When KCr5S8 (potassium chromium sulfide) (space group C2/m) (temperature: 300 K) is calculated with r2SCAN, the frequency below which heat is carried in 100 nm grains (50%) is 121 cm-1 and the frequency below which heat is carried in 100 nm grains (90%) is 218 cm-1.
We ran r²SCAN+U+rVV10 on NiSn2F6 (nickel tin fluoride) (space group P-3) and found that its shear modulus is 19.8 GPa, its Young's modulus is 49.2 GPa, its Poisson ratio is 0.24, its density is 5.44 g/cm³, its hydrostatic bulk modulus is 28.7 GPa and its universal anisotropy index is 1.1.
We ran PBEsol on MnCo2B4 (manganese cobalt boride) (space group Immm) (parallel magnetic moments) and found that its largest spin moment on one atom is 1.394 μB, its density of states within about 0.4 eV of the Fermi level is 0.459 states/eV per atom and its spin polarisation near the Fermi level is 22.74 %.
When VMnFeAl (space group F-43m) is calculated with r2SCAN, the log moment slope with log volume is 1.17 and the hydrostatic bulk modulus is 114 GPa.
When Bi2Si4O11 (space group P42/m) is calculated with HSE06, the volume is 16.9 Å³/atom.
When AmBr2F (space group Cm) is calculated with r²SCAN+rVV10, the electron mass (along b) is 9.0 m_e, the electron mass (normal to the ab plane) is 24 m_e and the electron mass (along a) is 44 m_e.
When Mn3CoGe2 (space group P-6m2) is calculated with r2SCAN, the largest atomic moment is 3.67 μB, the magnetisation is 0.00 T, the size of the spin polarisation at Fermi level is 0.00 % and the lead of parallel spins over the best other order is -46 meV per magnetic atom.
We ran r2SCAN on Ca4Pt2Cu intermetallic (space group R-3m) and found that its volume is 24.0 Å³/atom.
We ran r²SCAN+rVV10 on the C4H7N8NaO3 (10-1) surface (space group P-1) (terminated by 2 N over Na) and found that its outer atoms move out from slab middle (N) is -0.20 Å.
We ran r2SCAN on Bi2CmO4Cl (space group P4/mmm) and found that its formation energy is -2.12 eV/atom.
We ran r2SCAN on Cu2V7S12 (copper vanadium sulfide) (space group P-1) and found that its electrons per atom (filled shells, Cu 3d) is 9.6, its band centre from the Fermi level (filled shells, Cu 3d) is -2.39 eV, its electrons per atom (filled shells, V 3d) is 3.7, its band centre from the Fermi level (filled shells, V 3d) is -2.28 eV, its electrons per atom (filled shells, S 3p) is 4.7 and its band centre from the Fermi level (filled shells, S 3p) is -3.85 eV.
When CaCuP4O12 (space group C2/c) is calculated with r2SCAN, the shear modulus is 18.8 GPa, the Young's modulus is 48.7 GPa, the Poisson ratio is 0.29, the density is 3.06 g/cm³, the hydrostatic bulk modulus is 28.1 GPa and the universal anisotropy index is 4.5.